First-principles data

## Ca<sub>3</sub>BiBrCl<sub>2</sub> in P4/mmm, no. 123
GAM results
Debye temperature (elastic): 234.1 K

## BaCu<sub>4</sub>P<sub>2</sub> in Cmmm, no. 65
PBEsol results
Debye temperature (elastic): 307.2 K

## ordered CdS<sub>0.75</sub>Te<sub>0.25</sub> in Pm, no. 6
Stillinger-Weber (force field) results
Debye temperature (elastic): 280.8 K

## NaFeS<sub>2</sub> in C2/m, no. 12
HSE06 results
remark: not the ground state; doubtful: it relaxed to a cell whose proportions differ from the given one's by over 8%
Debye temperature (elastic): 339.8 K

## Au<sub>4</sub>NiGa in Cmmm, no. 65
r2SCAN results
Debye temperature (elastic): 167.5 K

## CN in Pnnm, no. 58
PBEsol results
Debye temperature (elastic): 1744 K

## KLiTa2O6 in Pmm2
PBEsol results
Debye temperature (elastic): 536.8 K

## BeZn2S2Se in I-4m2
PBEsol results
Debye temperature (elastic): 376.7 K

## Sc<sub>2</sub>AgAl in P4/mmm, no. 123
PBEsol results
Debye temperature (elastic): 346.2 K

## wolframite-type GaTaO4 in P2/c
PBEsol results
Debye temperature (elastic): 499.7 K

## NaBe<sub>4</sub>As<sub>3</sub> in R-3m, no. 166
PBEsol results
Debye temperature (elastic): 440.4 K

## BaNbP2 in R-3m
r2SCAN results
Debye temperature (elastic): 366.2 K